{"formula": "tetragonal Ni14WNb", "sg": "No. 123", "xc": "r2SCAN meta-GGA", "magnetic polarization J [T]": 0.25, "spin polarization at the Fermi level [%]": -81}